MnP-type palladium monogermanide | r²SCAN | total spin moment per formula unit 0.00 μB
C15 TaCo2 (space group Fd-3m) | vdW-DF2 | magnetic moment 0.54 μB/formula unit
HfCrN2 (space group P-3m1) | PBE (remark: another spin order may be lower) | net moment m per formula unit 2.46 μB
indium sulfide bromide (space group Pbca) | HSE06 | net moment per formula unit 0.00 μB
Ti2CoAl (space group F-43m) | HSEsol (remark: doubtful; another spin order may be lower) | net moment per formula unit 2.03 μB
Gd2SnO2Cl4 (space group P4mm) | r2SCAN+rVV10 | magnetic moment 0.00 μB/formula unit
Ca2CoNi2 (space group Immm) | r²SCAN | net magnetic moment 0.00 μB/formula unit
Pt4BeZn3 (space group P4/mmm) | r²SCAN | magnetic moment 0.00 μB/formula unit
Sr2FeAgO6 (space group R-3) | AM05 (remark: another spin order may be lower) | total spin moment per formula unit 3.54 μB
TeSe5 (space group C2) | rev-vdW-DF2 | magnetic moment 0.00 μB per formula unit
Ga2SbAs3 (space group P31) | r2SCAN+rVV10 | net moment 0.00 μB/formula unit
UPdAs2 (space group P4/nmm) | HSE06 (remark: another spin order may be lower) | net magnetic moment 1.67 μB per formula unit